Calculated properties

PBEsol gives tetragonal La$_2$BiAs (P4/mmm, No. 123) (at 0.5 GPa) a volume of 32 Å^3/atom. LDA predicts that cubic ordered Mg$_{0.5}$Zn$_{0.5}$Y$_2$O$_4$ (F$\bar{4}$3m, No. 216) has a volume of 14 Å^3/atom.